Computed values

1. Cl8Fe2Os in P1, 189Os Mössbauer parameters: r2SCAN+rVV10 isomer shift against a source of ¹⁸⁹Ir (Os) 1.39 mm/s